Compound & Space group & Functional & Result \\
\hline
CLYC (Cl6Cs2LiY) & - & PBEsol & unit cell volume 1111 Å³; number of formula units Z 4 \\
alpha-INZr & - & PBE+D3(BJ) & unit cell volume (Z = 2) 143.4 Å³ \\
ReS4Se4W3 & P3m1 & r2SCAN+D3(BJ) & unit cell volume 229.6 Å³; number of formula units Z 1; volume per atom 19.13 Å³ \\
h-NSc & - & SevenNet-l3i5 (machine-learned potential) & unit cell volume 54.42 Å³; number of atoms in the cell 4; volume per atom 13.61 Å³ \\